DFT results

Calculations on Fe₂IrAl₃ (P4/mmm) with r2SCAN meta-GGA yield a unit cell volume of 73.10 Å³ and a number of formula units Z of 1.
Calculations on YTiO₂S (P4/mmm) with GGA-PBE yield a unit cell volume of 73.26 Å³ and a number of formula units Z of 1.
Calculations on La₂Y₃Sc (C2/c) with r2SCAN meta-GGA yield a unit cell volume (24 atoms) of 805.0 Å³.
Calculations on K₂CaMgF₆ (Fm-3m) with GGA-PBEsol yield a unit cell volume (Z = 4) of 587.7 Å³ and a volume per atom of 14.69 Å³.
With r2SCAN meta-GGA, we obtain for Ta2O5 (C2) a unit cell volume (14 atoms) of 157.2 Å³.
With r2SCAN meta-GGA, we obtain for Eu₂Pd₄Pt₂B (Imm2) a unit cell volume (Z = 2) of 301.0 Å³.
Calculations on HgZn₃S₂Se₂ (Pmm2) with Stillinger-Weber (force field) yield a unit cell volume of 180.1 Å³, a number of formula units Z of 1 and a volume per atom of 22.52 Å³.
Calculations on Sc₅AlGaN₇ (R3m) with MACE-MPA-0 (machine-learned potential) yield a unit cell volume (hexagonal axes) of 454.0 Å³ and a number of atoms in the cell of 42.
Calculations on BeMg₂O₃ (Imm2) with HSE06 hybrid DFT yield a unit cell volume of 120.0 Å³ and a number of atoms in the cell of 12.
With r2SCAN meta-GGA, we obtain for CoIr₂Be (P4/mmm) a unit cell volume (Z = 1) of 47.24 Å³ and a volume per atom of 11.81 Å³.
Calculations on Ti₂GeO₆ (C222) with rigid-ion Morse (force field) yield a unit cell volume of 332.5 Å³, a number of atoms in the cell of 18 and a volume per atom of 18.47 Å³.
Calculations on LiSrYMg₃N₄ (Pc) with r2SCAN meta-GGA yield a unit cell volume (Z = 2) of 265.0 Å³.
Calculations on Sr₂Rh₃ZnP₄ (C222) with r2SCAN meta-GGA yield a unit cell volume (Z = 2) of 372.6 Å³.
With MACE-MPA-0 (machine-learned potential), we obtain for Zn₄Si (I4/m) a unit cell volume of 155.7 Å³ and a number of formula units Z of 2.
Calculations on Ca7NbSi4O17F (Pc) with r2SCAN meta-GGA yield a unit cell volume of 784.8 Å³ and a number of atoms in the cell of 60.
With HSEsol, we obtain for Cs3NaAu2Bi2 (C2/m) a unit cell volume of 628.8 Å³ and a number of formula units Z of 2.
With GGA-PBEsol, we obtain for ScAlB₂N₄ (R3m) a unit cell volume (hexagonal axes) of 213.4 Å³, a number of formula units Z of 3 and a volume per atom of 8.893 Å³.
Calculations on VO2(B) (C2/m) with PET-OMat-S (machine-learned potential) yield a unit cell volume of 288.4 Å³ and a number of formula units Z of 8.
With r2SCAN meta-GGA, we obtain for NbRuAs (F-43m) a unit cell volume of 209.0 Å³ and a number of atoms in the cell of 12.
Calculations on SnSb (P-3m1) with rVV10 yield a unit cell volume of 380.6 Å³ and a number of formula units Z of 6.
With r2SCAN meta-GGA, we obtain for MgZn₄Te₅ (I-4m2) a unit cell volume of 591.4 Å³ and a number of formula units Z of 2.
Calculations on AuLi₅Cl₆ (R3) with GGA-PBE yield a unit cell volume (hexagonal axes) of 787.4 Å³ and a number of formula units Z of 3.
With r2SCAN meta-GGA, we obtain for Ca₂YbBN₃ (P4/mmm) a unit cell volume (Z = 1) of 98.49 Å³.
With GGA-PBEsol, we obtain for CdMg₄S₄Se (I-4m2) a unit cell volume of 473.1 Å³ and a number of formula units Z of 2.